First-principles data

crystal	space group	theory	remark	result
TiSiO4	F-43m, No. 216	MACE-MPA-0+D3(BJ) (machine-learned potential)	-	unit cell volume (24 atoms) 497.2 Å³; volume per atom 20.72 Å³
CuSiO3	Pnma, No. 62	r2SCAN+U+rVV10	-	unit cell volume 204.6 Å³; number of formula units Z 4
Bi2Sb2S3TeSe2	Cm, No. 8	PET-OMAD-S+D3(BJ) (machine-learned potential)	-	unit cell volume 491.1 Å³; number of formula units Z 2; volume per atom 24.56 Å³
SrY2PtO5	P4/mbm, No. 127	DFT (r2SCAN)	-	unit cell volume 244.4 Å³; number of formula units Z 2; volume per atom 13.58 Å³
NiCO3	R-3c	DFT (r2SCAN)	not the ground state	unit cell volume (hexagonal axes) 267.5 Å³; number of formula units Z 6
Ba2CaS3	P-3m1, No. 164	DFT (r2SCAN)	-	unit cell volume 177.6 Å³; number of atoms in the cell 6
Sc4AsSe4	I4/m, No. 87	DFT (r2SCAN)	-	unit cell volume 404.5 Å³; number of formula units Z 2
GeCSi4	P-1, No. 2	DFT-PBEsol	-	unit cell volume (Z = 2) 200.1 Å³
SnB2O3F2	P31m, No. 157	r2SCAN+rVV10	-	unit cell volume 81.76 Å³; number of atoms in the cell 8
Li2CrBr4	C2/m, No. 12	DFT-PBEsol	-	unit cell volume 316.0 Å³; number of formula units Z 2; volume per atom 22.57 Å³
RhBi3	Pnma	rev-vdW-DF2	-	unit cell volume 436.6 Å³; number of formula units Z 4
HfNbSn	I4/mmm	DFT (r2SCAN)	-	unit cell volume 250.1 Å³; number of formula units Z 4; volume per atom 20.84 Å³